Computed values

compound	space group	method	result
magnesium silver indium telluride (MgAgInTe3)	#8	HSE06 hybrid DFT	unit cell volume 409.5 Å³; number of atoms in the cell 12
CdHg4Se5	I-4	Stillinger-Weber (force field)	unit cell volume 561.1 Å³; number of atoms in the cell 20
MgScAu2 intermetallic	#194	DFT-LDA	unit cell volume (Z = 2) 147.0 Å³; volume per atom 18.37 Å³
AsBr3CaSr2	#123	LAK	unit cell volume (Z = 1) 237.4 Å³; volume per atom 33.91 Å³
cesium beryllium arsenide (CsBe4As3)	#123	r2SCAN meta-GGA	unit cell volume 151.5 Å³; number of formula units Z 1
rock salt tantalum monocarbide	#225	LAK	unit cell volume 90.67 Å³; number of formula units Z 4; volume per atom 11.33 Å³
C5Ge3Mo4Zr4	#164	GGA-PBEsol	unit cell volume (16 atoms) 217.4 Å³
MgCu2-type Zn2Zr	-	PET-OMat-S (machine-learned potential)	unit cell volume 406.9 Å³; number of formula units Z 8
magnesium gallium tin nitride (MgGa2SnN4)	#7	r2SCAN+rVV10	unit cell volume 199.8 Å³; number of formula units Z 2
ordered Pt5Al0.5Ga0.5As	#139	r2SCAN meta-GGA	unit cell volume (28 atoms) 439.2 Å³
AuBr3ClKRb	#6	HSE06 hybrid DFT	unit cell volume 252.0 Å³; number of atoms in the cell 7
cuprous selenide	#166	r2SCAN+rVV10	unit cell volume (hexagonal axes, 18 atoms) 295.9 Å³; volume per atom 16.44 Å³